DFT results

monoclinic CrAuSe4 (#10) by r2SCAN shifted to the HSE06 gap → static index of refraction (electronic only) 3.54, ion-clamped dielectric constant 12.6, optical constant n at 589 nm 4.71, Δn(λ → ∞) 0.497, birefringence at 589 nm 1.505, photon energy at which the direct absorption coefficient reaches 1 μm⁻¹ 1.42 eV
monoclinic ZnCdMg2S4 (#8), under 6 GPa by HSE06 → calculated bandgap 3.53 eV